ordered Mg0.5Cd0.5Te in P3m1, trigonal, T = 300 K by r2SCAN+rVV10 → frequency below which heat is carried in 100 nm grains (50%) 42 cm-1, frequency below which heat is carried in 100 nm grains (90%) 78 cm-1
MgBeTe2 in I-42d, tetragonal, T = 300 K by r2SCAN+rVV10 → frequency below which heat is carried in 100 nm grains (50%) 71 cm-1, frequency below which heat is carried in 100 nm grains (90%) 109 cm-1
CaSnO3 (calcium tin oxide) in R-3, rhombohedral, T = 600 K by DFT (r2SCAN) → frequency below which heat is carried in 100 nm grains (50%) 87 cm-1, frequency below which heat is carried in 100 nm grains (90%) 232 cm-1
Sr2BN2Cl in Pnma, at 300 K by DFT (r2SCAN) → frequency below which heat is carried in 100 nm grains (50%) 61 cm-1, frequency below which heat is carried in 100 nm grains (90%) 141 cm-1
AgMgCrF6 in P-31c, trigonal, T = 300 K by r2SCAN+U → frequency below which heat is carried in 100 nm grains (50%) 60 cm-1, frequency below which heat is carried in 100 nm grains (90%) 281 cm-1
CdSnSbP in Cc, monoclinic, T = 600 K by r2SCAN+rVV10 → frequency below which heat is carried in 100 nm grains (50%) 39 cm-1, frequency below which heat is carried in 100 nm grains (90%) 97 cm-1
La3MnInS7 in P63, hexagonal, T = 600 K by DFT (r2SCAN) → frequency below which heat is carried in 100 nm grains (50%) 34 cm-1, frequency below which heat is carried in 100 nm grains (90%) 82 cm-1
rhombohedral samarium oxyfluoride, T = 600 K by DFT (r2SCAN) → frequency below which heat is carried in 100 nm grains (50%) 88 cm-1, frequency below which heat is carried in 100 nm grains (90%) 230 cm-1
ZrOTe in P4/nmm, tetragonal, T = 600 K by r2SCAN+rVV10 → frequency below which heat is carried in 100 nm grains (50%) 83 cm-1, frequency below which heat is carried in 100 nm grains (90%) 456 cm-1
Co2PtS4 in Fd-3m, at 600 K by DFT (r2SCAN) → frequency below which heat is carried in 100 nm grains (50%) 67 cm-1, frequency below which heat is carried in 100 nm grains (90%) 214 cm-1
La3ScO6 in Cmc21, orthorhombic, T = 300 K by DFT (r2SCAN) → frequency below which heat is carried in 100 nm grains (50%) 56 cm-1, frequency below which heat is carried in 100 nm grains (90%) 229 cm-1
langasite-type Sr3Fe3NbSi2O14, T = 300 K by r2SCAN+U → frequency below which heat is carried in 100 nm grains (50%) 77 cm-1, frequency below which heat is carried in 100 nm grains (90%) 315 cm-1
Ba3Se4I2 in C2/c, monoclinic, T = 300 K by r2SCAN+rVV10 → frequency below which heat is carried in 100 nm grains (50%) 26 cm-1, frequency below which heat is carried in 100 nm grains (90%) 88 cm-1
Ca2SiF8 in C2/m, monoclinic, T = 300 K by DFT (r2SCAN) → frequency below which heat is carried in 100 nm grains (50%) 89 cm-1, frequency below which heat is carried in 100 nm grains (90%) 256 cm-1
CuHPO4 in R-3, at 300 K by DFT (r2SCAN) → frequency below which heat is carried in 100 nm grains (50%) 55 cm-1, frequency below which heat is carried in 100 nm grains (90%) 157 cm-1
CsGdS2 in R-3m, rhombohedral, T = 600 K by r2SCAN+rVV10 → frequency below which heat is carried in 100 nm grains (50%) 55 cm-1, frequency below which heat is carried in 100 nm grains (90%) 112 cm-1